Ba7Ru4O15Cl2 [R-3m] by r2SCAN meta-GGA => colour CIELAB (L*) 45, colour CIELAB (a*) -5, colour CIELAB (b*) -5, colour CIELAB (C*) 7
In4GaAs5 [Imm2] by HSE06 hybrid DFT => formation energy -0.4 eV/atom